First-principles data

When the (001) surface of Co2ScSi2Ti in #11 is calculated with r²SCAN, the r²SCAN adsorption energy E_ads of molecularly adsorbed N2 is -1.27 eV.